| compound | space group | functional | remark | result |
|---|---|---|---|---|
| CoAl8 | No. 139 | PET-OMat-S (machine-learned potential) | - | cell volume V 274.1 Å³; number of atoms in the cell 18 |
| Pt5Zn3 | No. 65 | r2SCAN | - | volume of the conventional unit cell 232.3 Å³; number of formula units Z 2; volume per atom 14.52 Å³ |
| AlWMo2Co12 | P-6m2 | PBEsol | - | cell volume V (Z = 1) 175.6 Å³ |
| NaCl-type SnAs | - | r2SCAN | - | unit cell volume (Z = 4) 190.3 Å³ |
| Na5Li3Te4 | No. 215 | PET-OMAD-S (machine-learned potential) | - | cell volume 342.5 Å³; number of formula units Z 1 |
| AuAl4Si | No. 123 | r2SCAN+rVV10 | - | unit cell volume 106.7 Å³; number of atoms in the cell 6 |
| Rb4CeSc3Te8 | R-3m | r2SCAN+rVV10 | - | cell volume V (hexagonal axes, Z = 3) 1691 Å³ |
| InBSb2 | P3m1 | MACE-MPA-0 (machine-learned potential) | - | unit-cell volume (4 atoms) 105.1 Å³ |
| NiCu | No. 187 | EAM (force field) | - | conventional cell volume 22.95 Å³; number of atoms in the cell 2 |
| CuAlSe2 | No. 160 | optB88-vdW | - | unit-cell volume (hexagonal axes, 12 atoms) 269.8 Å³; volume per atom 22.48 Å³ |
| SrTiO3 | No. 38 | PBEsol+U | doubtful | unit-cell volume 120.1 Å³; number of atoms in the cell 10; volume per atom 12.01 Å³ |
| Ge2SiN4 | Pm | PBEsol | - | unit cell volume (Z = 2) 167.5 Å³ |
| SrCdIn | No. 44 | vdW-DF-cx | - | volume of the conventional unit cell 339.7 Å³; number of atoms in the cell 12; volume per atom 28.31 Å³ |
| ordered Ta0.5Nb0.5P2 | No. 1 | HISS | - | unit cell volume (6 atoms) 93.63 Å³; volume per atom 15.61 Å³ |
| Ba4Cu3 | C2/m | PET-OMat-S (machine-learned potential) | - | unit-cell volume (Z = 2) 536.0 Å³ |
| LiCdPtSn | No. 216 | PBEsol | - | unit-cell volume (16 atoms) 275.6 Å³; volume per atom 17.23 Å³ |
| YS2 | No. 62 | r2SCAN | - | unit cell volume 486.0 Å³; number of formula units Z 8 |
| CuCoZnGa | No. 216 | MACE-MPA-0 (machine-learned potential) | - | cell volume (Z = 4) 198.9 Å³ |
| NaScTe2 | No. 166 | r2SCAN+rVV10 | - | unit cell volume (hexagonal axes, Z = 3) 341.2 Å³ |
| LaAlP2 | No. 156 | PBEsol | - | unit cell volume 108.0 Å³; number of atoms in the cell 4 |
| ZrAl8C7 | No. 166 | HSE06 | - | conventional cell volume (hexagonal axes, Z = 3) 556.8 Å³; volume per atom 11.60 Å³ |
| hcp Li | P63/mmc | PET-MAD-S 1.6 (machine-learned potential) | - | conventional cell volume (2 atoms) 42.27 Å³ |
| Ca3MoO6 | R-3 | r2SCAN | - | volume of the conventional unit cell (hexagonal axes, 60 atoms) 826.2 Å³ |
| TiC | No. 187 | PET-MAD-S 1.6 (machine-learned potential) | - | volume of the unit cell (2 atoms) 21.32 Å³ |